DFT (r2SCAN) predicts that CeCrOSe2 (space group C2/m) has a bulk resistivity times mean free path along the axis where the product is largest of 214 ×10⁻¹⁶ Ω m² and a current spin polarisation P of 100 %.